crystal, method, remark, calculated band gap E_g including band-tail states [eV]
glassy (Al2O3)0.6(MgO)0.304(SiO2)0.096, r2SCAN, a learned potential made the glass, 3.975